First-principles data

Compound  Functional  Remark  Vibrational entropy at 300 K [k_B per atom]  Zero-point energy [meV/atom]
glassy Ta2O5–Y2O3–Al2O3 (59 mol% Ta2O5, 22 mol% Y2O3, 19 mol% Al2O3)  r2SCAN+rVV10  a learned potential made the glass  2.35  72.9
glassy Ge9As19S72 (at.%)  r2SCAN+rVV10  a learned potential made the glass  3.93  40.6
melt-quenched amorphous Co45Y18Fe10B27 (at.%)  r2SCAN  a learned potential made the glass  3.12  49.7
glassy Al2O3–ZrO2 (43.9 mol% Al2O3, 56.1 mol% ZrO2)  r2SCAN+rVV10  a learned potential made the glass  1.85  81.3